Simulation summary

formula	space group	functional	RMS displacement of Ge along one axis at 298 K (r2SCAN+rVV10) [angstrom]
Ag2HgGeTeS3	Cm	r2SCAN+rVV10, harmonic	0.1214